an independent-particle absorption spectrum (r²SCAN, shifted to HSE06's gap) gives BaHg(CO3)2 (P2_1/c) (gap: HSE06, wavelength: 589, thickness: 500) a calculated offset of the absorption edge above Eg of 0.47 eV, a polarization anisotropy of the absorption onset of 0.40 eV, an abs. coeff. (589 nm) of 0.00 per μm, a photovoltaic efficiency limit for an absorber thickness of 500 nm of 0.0 %, a refractive index at 589 nm of 1.71 and a birefringence at a wavelength of 589 nm of 0.261.
an independent-particle absorption spectrum (r²SCAN+rVV10, shifted to HSE06's gap) predicts that SrAs (P-62m) (gap: HSE06, wavelength: 589, thickness: 500) has a calculated offset of the absorption edge above Eg of 1.32 eV, a refractive index at 589 nm of 3.28 and a birefringence at a wavelength of 589 nm of 1.303.
an independent-particle absorption spectrum (r²SCAN+U, shifted to HSE06's gap) predicts that K2FeAuF6 (Fm-3m) (gap: HSE06, wavelength: 589, thickness: 500) has a calculated offset of the absorption edge above Eg of 0.48 eV, a polarization anisotropy of the absorption onset of 0.00 eV, an abs. coeff. (589 nm) of 0.00 per μm, a photovoltaic efficiency limit for an absorber thickness of 500 nm of 2.2 %, a refractive index at 589 nm of 1.72 and a birefringence at a wavelength of 589 nm of 0.010.
r2SCAN gives perovskite CsCdF3 (gap: own, wavelength: 589, thickness: 500) a calculated offset of the absorption edge above Eg of 1.23 eV, a calculated Kane energy EP of the lowest direct interband transition of 5.18 eV, a polarization anisotropy of the absorption onset of 0.00 eV, an abs. coeff. (589 nm) of 0.00 per μm, a photovoltaic efficiency limit for an absorber thickness of 500 nm of 0.0 % and a refractive index at 589 nm of 1.63.
an independent-particle absorption spectrum (r²SCAN, shifted to HSE06's gap) predicts that KLaBe4N4 (P4/nbm) (gap: HSE06, wavelength: 589, thickness: 500) has a calculated offset of the absorption edge above Eg of 0.77 eV, a refractive index at 589 nm of 2.18 and a birefringence at a wavelength of 589 nm of 0.011.